First-principles data

Task: estimate the optPBE-vdW result for Pt3S2Se2Te2 [Cm, no. 8] (remark: doubtful: it relaxed to a cell whose proportions differ from the given one's by over 8%).
Answer: unit cell volume 412.0 Å³ and number of formula units Z 2

Task: estimate the GGA-PBE result for Sr2SnZrO6 [P4/mmm, no. 123].
Answer: cell volume (10 atoms) 141.9 Å³

Q: What does r²SCAN give for Ba2CuO2(BO3) [I-42m, no. 121]?
A: The unit-cell volume is 496.1 Å³ and the number of formula units Z is 4.

Q: What does r²SCAN give for CeRhGa3 [Cmcm, no. 63]?
A: The cell volume V is 379.8 Å³ and the number of atoms in the cell is 20.